Calculated properties

Task: estimate the r²SCAN with spin–orbit coupling result for holes in Li4(OH)3Br (P21/m) (remark: The holes are so heavy that they may hop rather than move in bands, which the calculation assumes).
Answer: Seebeck coefficient (1e+18 cm⁻³ doping, 300 K) 709 uV/K, Seebeck coefficient (1e+19 cm⁻³ doping, 300 K) 511 uV/K, Seebeck coefficient (1e+20 cm⁻³ doping, 300 K) 318 uV/K and Seebeck coefficient (1e+21 cm⁻³ doping, 300 K) 151 uV/K

Q: What does r²SCAN with spin–orbit coupling give for holes in K2WO4 (C2/m)?
A: The Seebeck coefficient (1e+18 cm⁻³ doping, 300 K) is 648 uV/K, the Seebeck coefficient (1e+19 cm⁻³ doping, 300 K) is 450 uV/K, the Seebeck coefficient (1e+20 cm⁻³ doping, 300 K) is 256 uV/K and the Seebeck coefficient (1e+21 cm⁻³ doping, 300 K) is 89 uV/K.

Task: estimate the r²SCAN with spin–orbit coupling result for electron transport in BiCuOS (P4/nmm) (remark: The undoped crystal's own electrons and holes change the coefficient by 10 μV/K or more up to 10¹⁹ per cm³ at 600 K and up to 10¹⁹ at 900 K, and the second set's often at heavier doping and lower temperature too. Those values hang on the gap, and on giving electrons and holes the same relaxation time. r2SCAN usually makes a gap too narrow. HSE06 gives these bands a gap of 0.97 eV).
Answer: Seebeck coefficient (1e+18 cm⁻³ doping, 300 K) -324 uV/K, Seebeck coefficient (1e+19 cm⁻³ doping, 300 K) -148 uV/K and Seebeck coefficient (1e+20 cm⁻³ doping, 300 K) -66 uV/K

Q: What does HSE06 with spin–orbit coupling give for electron transport in pyrochlore Sc₂Si₂O₇ (Fd3̄m)?
A: The Seebeck coefficient (1e+18 cm⁻³ doping, 300 K) is -748 uV/K, the Seebeck coefficient (1e+19 cm⁻³ doping, 300 K) is -549 uV/K, the Seebeck coefficient (1e+20 cm⁻³ doping, 300 K) is -353 uV/K and the Seebeck coefficient (1e+21 cm⁻³ doping, 300 K) is -172 uV/K.

Q: What does r²SCAN with spin–orbit coupling give for holes in Pd₅SnSi (P4/mmm) (remark: The undoped crystal's own electrons and holes change the coefficient by 10 μV/K or more up to 10²⁰ per cm³ at 300 K, up to 10²¹ at 600 K and up to 10²¹ at 900 K, and the second set's often at heavier doping and lower temperature too. Those values hang on the overlap, and on giving electrons and holes the same relaxation time)?
A: The Seebeck coefficient (1e+18 cm⁻³ doping, 300 K) is 4 uV/K, the Seebeck coefficient (1e+19 cm⁻³ doping, 300 K) is 4 uV/K, the Seebeck coefficient (1e+20 cm⁻³ doping, 300 K) is 4 uV/K and the Seebeck coefficient (1e+21 cm⁻³ doping, 300 K) is 8 uV/K.

Task: estimate the r²SCAN with spin–orbit coupling result for holes in chalcopyrite ZnSiAs2 (I-42d).
Answer: Seebeck coefficient (1e+18 cm⁻³ doping, 300 K) 390 uV/K, Seebeck coefficient (1e+19 cm⁻³ doping, 300 K) 222 uV/K, Seebeck coefficient (1e+20 cm⁻³ doping, 300 K) 111 uV/K and Seebeck coefficient (1e+21 cm⁻³ doping, 300 K) 43 uV/K

Q: What does r²SCAN with spin–orbit coupling give for holes in chalcopyrite AgGaSe₂ (remark: The undoped crystal's own electrons and holes change the coefficient by 10 μV/K or more up to 10¹⁸ per cm³ at 900 K, and the second set's often at heavier doping and lower temperature too. Those values hang on the gap, and on giving electrons and holes the same relaxation time. r2SCAN usually makes a gap too narrow. HSE06 gives these bands a gap of 1.37 eV)?
A: The Seebeck coefficient (1e+18 cm⁻³ doping, 300 K) is 442 uV/K, the Seebeck coefficient (1e+19 cm⁻³ doping, 300 K) is 257 uV/K, the Seebeck coefficient (1e+20 cm⁻³ doping, 300 K) is 130 uV/K and the Seebeck coefficient (1e+21 cm⁻³ doping, 300 K) is 65 uV/K.

Q: What does r²SCAN with spin–orbit coupling give for electron transport in Zr₄O₅N₂ (I4cm)?
A: The Seebeck coefficient (1e+18 cm⁻³ doping, 300 K) is -472 uV/K, the Seebeck coefficient (1e+19 cm⁻³ doping, 300 K) is -277 uV/K, the Seebeck coefficient (1e+20 cm⁻³ doping, 300 K) is -108 uV/K and the Seebeck coefficient (1e+21 cm⁻³ doping, 300 K) is -24 uV/K.

Q: What does r²SCAN with spin–orbit coupling give for electrons in AgZnGaS3 (Cm)?
A: The Seebeck coefficient (1e+18 cm⁻³ doping, 300 K) is -285 uV/K, the Seebeck coefficient (1e+19 cm⁻³ doping, 300 K) is -115 uV/K and the Seebeck coefficient (1e+20 cm⁻³ doping, 300 K) is -32 uV/K.

Task: estimate the r²SCAN with spin–orbit coupling result for holes in Ca₂Al₂O₅ (Fmmm).
Answer: Seebeck coefficient (1e+18 cm⁻³ doping, 300 K) 590 uV/K, Seebeck coefficient (1e+19 cm⁻³ doping, 300 K) 392 uV/K, Seebeck coefficient (1e+20 cm⁻³ doping, 300 K) 194 uV/K and Seebeck coefficient (1e+21 cm⁻³ doping, 300 K) 37 uV/K

Q: What does HSE06 with spin–orbit coupling give for electron transport in Y₂CrO₆ (C2/c)?
A: The Seebeck coefficient (1e+18 cm⁻³ doping, 300 K) is -692 uV/K, the Seebeck coefficient (1e+19 cm⁻³ doping, 300 K) is -495 uV/K, the Seebeck coefficient (1e+20 cm⁻³ doping, 300 K) is -301 uV/K and the Seebeck coefficient (1e+21 cm⁻³ doping, 300 K) is -138 uV/K.

Q: What does r²SCAN with spin–orbit coupling give for holes in MgHfF₆ (Fm3̄m)?
A: The Seebeck coefficient (1e+18 cm⁻³ doping, 300 K) is 826 uV/K, the Seebeck coefficient (1e+19 cm⁻³ doping, 300 K) is 628 uV/K, the Seebeck coefficient (1e+20 cm⁻³ doping, 300 K) is 429 uV/K and the Seebeck coefficient (1e+21 cm⁻³ doping, 300 K) is 232 uV/K.

Q: What does HSE06 with spin–orbit coupling give for holes in AuN₂Te (P1̄)?
A: The Seebeck coefficient (1e+18 cm⁻³ doping, 300 K) is 532 uV/K, the Seebeck coefficient (1e+19 cm⁻³ doping, 300 K) is 334 uV/K, the Seebeck coefficient (1e+20 cm⁻³ doping, 300 K) is 140 uV/K and the Seebeck coefficient (1e+21 cm⁻³ doping, 300 K) is 21 uV/K.

Q: What does r²SCAN with spin–orbit coupling give for electron transport in Sc₂TiO₅ (Cmcm)?
A: The Seebeck coefficient (1e+18 cm⁻³ doping, 300 K) is -753 uV/K, the Seebeck coefficient (1e+19 cm⁻³ doping, 300 K) is -555 uV/K, the Seebeck coefficient (1e+20 cm⁻³ doping, 300 K) is -358 uV/K and the Seebeck coefficient (1e+21 cm⁻³ doping, 300 K) is -173 uV/K.

Q: What does r²SCAN with spin–orbit coupling give for electrons in Y2Cl3 (C2/m) (remark: The undoped crystal's own electrons and holes change the coefficient by 10 μV/K or more up to 10¹⁸ per cm³ at 600 K and up to 10¹⁹ at 900 K, and the second set's often at heavier doping and lower temperature too. Those values hang on the gap, and on giving electrons and holes the same relaxation time. r2SCAN usually makes a gap too narrow. HSE06 gives these bands a gap of 1.22 eV)?
A: The Seebeck coefficient (1e+18 cm⁻³ doping, 300 K) is -616 uV/K, the Seebeck coefficient (1e+19 cm⁻³ doping, 300 K) is -419 uV/K, the Seebeck coefficient (1e+20 cm⁻³ doping, 300 K) is -226 uV/K and the Seebeck coefficient (1e+21 cm⁻³ doping, 300 K) is -82 uV/K.

Task: estimate the r²SCAN with spin–orbit coupling result for electron transport in Zr₃Ni₄Ge₄ (Immm) (remark: The undoped crystal's own electrons and holes change the coefficient by 10 μV/K or more up to 10²¹ per cm³ at 300 K, up to 10²¹ at 600 K and up to 10²¹ at 900 K, and the second set's often at heavier doping and lower temperature too. Those values, of which some even have their sign reversed, hang on the overlap, and on giving electrons and holes the same relaxation time. HSE06 gives these bands no gap).
Answer: Seebeck coefficient (1e+18 cm⁻³ doping, 300 K) 11 uV/K, Seebeck coefficient (1e+19 cm⁻³ doping, 300 K) 11 uV/K, Seebeck coefficient (1e+20 cm⁻³ doping, 300 K) 10 uV/K and Seebeck coefficient (1e+21 cm⁻³ doping, 300 K) -1 uV/K